{"formula": "In₃CuNi₂Mg₃", "sg": "P6̄2m", "xc": "r²SCAN", "energy above hull (E_hull) [meV atom⁻¹]": 85, "E_coh per atom [eV atom⁻¹]": 2.94, "N(EF) [per eV per atom]": 0.27, "unrenormalised electronic heat capacity coefficient [mJ/(mol K²)]": 5.76, "crystal density [g/cc]": 6.51}
{"formula": "Pd₄SrBa", "sg": "F4̄3m", "xc": "r²SCAN", "energy above hull (E_hull) [meV atom⁻¹]": 15, "E_coh per atom [eV atom⁻¹]": 4.01, "N(EF) [per eV per atom]": 0.26, "unrenormalised electronic heat capacity coefficient [mJ/(mol K²)]": 3.72, "crystal density [g/cc]": 8.64}
{"formula": "Ga₃Zn₂Sc", "sg": "Cmmm", "xc": "r²SCAN", "energy above hull (E_hull) [meV atom⁻¹]": 60, "E_coh per atom [eV atom⁻¹]": 2.87, "N(EF) [per eV per atom]": 0.30, "unrenormalised electronic heat capacity coefficient [mJ/(mol K²)]": 4.20, "crystal density [g/cc]": 6.55}
{"formula": "LaIrPd", "sg": "Imma", "xc": "r²SCAN", "energy above hull (E_hull) [meV atom⁻¹]": 64, "E_coh per atom [eV atom⁻¹]": 5.81, "N(EF) [per eV per atom]": 0.59, "unrenormalised electronic heat capacity coefficient [mJ/(mol K²)]": 4.20, "crystal density [g/cc]": 12.53, "ΔEf with SOC [eV atom⁻¹]": -0.753}
{"formula": "BiFe₄As₁₂", "sg": "Im3̄", "xc": "r²SCAN", "energy above hull (E_hull) [meV atom⁻¹]": 77, "E_coh per atom [eV atom⁻¹]": 3.28, "N(EF) [per eV per atom]": 0.27, "unrenormalised electronic heat capacity coefficient [mJ/(mol K²)]": 10.7, "crystal density [g/cc]": 7.44, "ΔEf with SOC [eV atom⁻¹]": -0.025}
{"formula": "Sr2ZnIn2", "sg": "Amm2", "xc": "r²SCAN", "energy above hull (E_hull) [meV atom⁻¹]": 78, "E_coh per atom [eV atom⁻¹]": 2.39, "N(EF) [per eV per atom]": 0.55, "unrenormalised electronic heat capacity coefficient [mJ/(mol K²)]": 6.40, "crystal density [g/cc]": 5.21}
{"formula": "La₂SbTe", "sg": "P4/mmm", "xc": "r2SCAN+rVV10", "energy above hull (E_hull) [meV atom⁻¹]": 0.0, "E_coh per atom [eV atom⁻¹]": 5.16, "N(EF) [per eV per atom]": 0.41, "unrenormalised electronic heat capacity coefficient [mJ/(mol K²)]": 3.88, "crystal density [g/cc]": 6.40, "ΔEf with SOC [eV atom⁻¹]": -1.719}
{"formula": "Pt₃Mn₂Sc", "sg": "C2/m", "xc": "r²SCAN", "energy above hull (E_hull) [meV atom⁻¹]": 41, "E_coh per atom [eV atom⁻¹]": 5.50, "N(EF) [per eV per atom]": 0.27, "unrenormalised electronic heat capacity coefficient [mJ/(mol K²)]": 3.78, "crystal density [g/cc]": 12.91, "ΔEf with SOC [eV atom⁻¹]": -0.883}
{"formula": "Rh₃Mg", "sg": "Imm2", "xc": "r²SCAN", "energy above hull (E_hull) [meV atom⁻¹]": 0.0, "E_coh per atom [eV atom⁻¹]": 4.77, "N(EF) [per eV per atom]": 0.60, "unrenormalised electronic heat capacity coefficient [mJ/(mol K²)]": 5.60, "crystal density [g/cc]": 9.79}
{"formula": "SrRhSb2", "sg": "Cmcm", "xc": "r2SCAN+rVV10", "energy above hull (E_hull) [meV atom⁻¹]": 44, "E_coh per atom [eV atom⁻¹]": 4.15, "N(EF) [per eV per atom]": 0.50, "unrenormalised electronic heat capacity coefficient [mJ/(mol K²)]": 4.76, "crystal density [g/cc]": 7.03, "ΔEf with SOC [eV atom⁻¹]": -0.809}
{"formula": "YCaSi₄", "sg": "I4̄m2", "xc": "r²SCAN", "energy above hull (E_hull) [meV atom⁻¹]": 43, "E_coh per atom [eV atom⁻¹]": 4.64, "N(EF) [per eV per atom]": 0.32, "unrenormalised electronic heat capacity coefficient [mJ/(mol K²)]": 4.50, "crystal density [g/cc]": 3.34}
{"formula": "AlPd₅Zr", "sg": "P4/mmm", "xc": "r²SCAN", "energy above hull (E_hull) [meV atom⁻¹]": 38, "E_coh per atom [eV atom⁻¹]": 5.06, "N(EF) [per eV per atom]": 0.16, "unrenormalised electronic heat capacity coefficient [mJ/(mol K²)]": 2.73, "crystal density [g/cc]": 9.63}
{"formula": "CuMn2O5", "sg": "Cc", "xc": "r2SCAN+U", "energy above hull (E_hull) [meV atom⁻¹]": 57, "N(EF) [per eV per atom]": 0.02, "unrenormalised electronic heat capacity coefficient [mJ/(mol K²)]": 0.48, "crystal density [g/cc]": 5.45}
{"formula": "IrNi₃La₂Si₄", "sg": "P4̄m2", "xc": "r²SCAN", "energy above hull (E_hull) [meV atom⁻¹]": 0.0, "E_coh per atom [eV atom⁻¹]": 5.63, "N(EF) [per eV per atom]": 0.47, "unrenormalised electronic heat capacity coefficient [mJ/(mol K²)]": 11.1, "crystal density [g/cc]": 7.67, "ΔEf with SOC [eV atom⁻¹]": -0.865}
{"formula": "BiPd₂Ca", "sg": "Fm3̄m", "xc": "r²SCAN", "energy above hull (E_hull) [meV atom⁻¹]": 43, "E_coh per atom [eV atom⁻¹]": 3.76, "N(EF) [per eV per atom]": 0.42, "unrenormalised electronic heat capacity coefficient [mJ/(mol K²)]": 3.96, "crystal density [g/cc]": 9.43, "ΔEf with SOC [eV atom⁻¹]": -0.570}
{"formula": "Fe₂Zr₂GeSiC", "sg": "Cm", "xc": "r²SCAN", "energy above hull (E_hull) [meV atom⁻¹]": 65, "E_coh per atom [eV atom⁻¹]": 5.85, "N(EF) [per eV per atom]": 0.29, "unrenormalised electronic heat capacity coefficient [mJ/(mol K²)]": 4.76, "crystal density [g/cc]": 6.72}
{"formula": "Ni₂TaMg", "sg": "P4/mmm", "xc": "r²SCAN", "energy above hull (E_hull) [meV atom⁻¹]": 105, "E_coh per atom [eV atom⁻¹]": 4.88, "N(EF) [per eV per atom]": 0.65, "unrenormalised electronic heat capacity coefficient [mJ/(mol K²)]": 6.16, "crystal density [g/cc]": 9.64, "ΔEf with SOC [eV atom⁻¹]": -0.139}
{"formula": "Al₃OsY₁₀", "sg": "P6₃/mmc", "xc": "r²SCAN", "energy above hull (E_hull) [meV atom⁻¹]": 0.0, "E_coh per atom [eV atom⁻¹]": 4.59, "N(EF) [per eV per atom]": 0.76, "unrenormalised electronic heat capacity coefficient [mJ/(mol K²)]": 25.2, "crystal density [g/cc]": 4.99, "ΔEf with SOC [eV atom⁻¹]": -0.291}
{"formula": "Mg6RhAu3", "sg": "P21/m", "xc": "r²SCAN", "energy above hull (E_hull) [meV atom⁻¹]": 37, "E_coh per atom [eV atom⁻¹]": 3.10, "N(EF) [per eV per atom]": 0.28, "unrenormalised electronic heat capacity coefficient [mJ/(mol K²)]": 6.5, "crystal density [g/cc]": 7.98, "ΔEf with SOC [eV atom⁻¹]": -0.514}
{"formula": "GaTi₂HfC", "sg": "P4/mmm", "xc": "r²SCAN", "energy above hull (E_hull) [meV atom⁻¹]": 109, "E_coh per atom [eV atom⁻¹]": 5.89, "N(EF) [per eV per atom]": 0.53, "unrenormalised electronic heat capacity coefficient [mJ/(mol K²)]": 6.20, "crystal density [g/cc]": 7.69, "ΔEf with SOC [eV atom⁻¹]": -0.653}
{"formula": "Ag14ZnIn", "sg": "Amm2", "xc": "r²SCAN", "energy above hull (E_hull) [meV atom⁻¹]": 16, "E_coh per atom [eV atom⁻¹]": 2.76, "N(EF) [per eV per atom]": 0.31, "unrenormalised electronic heat capacity coefficient [mJ/(mol K²)]": 11.7, "crystal density [g/cc]": 10.09}
{"formula": "La₆AsSe₂S₃", "sg": "C2/m", "xc": "r2SCAN+rVV10", "energy above hull (E_hull) [meV atom⁻¹]": 9, "E_coh per atom [eV atom⁻¹]": 5.90, "N(EF) [per eV per atom]": 0.49, "unrenormalised electronic heat capacity coefficient [mJ/(mol K²)]": 13.8, "crystal density [g/cc]": 5.99}
{"formula": "La6Fe13Sn", "sg": "I4/mcm", "xc": "r²SCAN", "energy above hull (E_hull) [meV atom⁻¹]": 29, "E_coh per atom [eV atom⁻¹]": 4.46, "N(EF) [per eV per atom]": 0.78, "unrenormalised electronic heat capacity coefficient [mJ/(mol K²)]": 36.6, "crystal density [g/cc]": 6.88, "ΔEf with SOC [eV atom⁻¹]": -0.083}
{"formula": "Ni6GaSn", "sg": "P-6m2", "xc": "r²SCAN", "energy above hull (E_hull) [meV atom⁻¹]": 30, "E_coh per atom [eV atom⁻¹]": 4.43, "N(EF) [per eV per atom]": 0.59, "unrenormalised electronic heat capacity coefficient [mJ/(mol K²)]": 11.04, "crystal density [g/cc]": 9.47, "ΔEf with SOC [eV atom⁻¹]": -0.176}